ordered CsSr$_{0.5}$Ca$_{0.5}$Cl$_3$ (#225) by r2SCAN+rVV10 -> electric field gradient (EFG) V$_{zz}$ at cesium nuclei 0.00 ×10²¹ V/m², electric field gradient (EFG) V$_{zz}$ at strontium nuclei 0.00 ×10²¹ V/m², electric field gradient (EFG) V$_{zz}$ at calcium nuclei 0.00 ×10²¹ V/m², electric field gradient (EFG) V$_{zz}$ at chlorine nuclei 2.07 ×10²¹ V/m², Cl quadrupolar asymmetry parameter η$_Q$ 0.00, Cl quadrupolar coupling magnitude 4.09 MHz